Calculated properties

CsTlF4 (P4/mmm) by r2SCAN+rVV10 -> total spin moment per formula unit 0.00 μB
FeBiS3 (R3m, #160) by revPBE (remark: doubtful; another spin order may be lower) -> total spin moment per formula unit 2.87 μB
LiCa2RuO6 (I4/m) by r2SCAN+SOC (remark: another spin order may be lower) -> total spin moment per formula unit 0.99 μB
Ga15BN16 (P3m1) by r2SCANh -> total spin moment per formula unit 0.00 μB